Calculated properties

We ran a learned potential, harmonic, at constant volume, without any electrons' part, on a structure that the potential relaxed and DFT didn't on Pd4Lu5La2 (I4/mmm, No. 139) (element: La) and found that its MLIP harmonic C_V(298 K) is 271 J/(mol K).